Calculated properties

Ca4LaB3O10 (Cm), P = 10 GPa / RS-DDH / theoretical E_g 7.86 eV
Tl2ZrBr4Cl2 (C2/m) / DFT-HSE06 / theoretical E_g 3.66 eV